Calculated properties

Q: What does GFN1-xTB (tight binding) give for AlAs?
A: The unit cell volume is 173.7 Å³ and the number of atoms in the cell is 8.

Q: What does SevenNet-0 (machine-learned potential) give for double perovskite Cs2AgAsCl6 (Fm-3m)?
A: The unit cell volume (Z = 4) is 1194 Å³.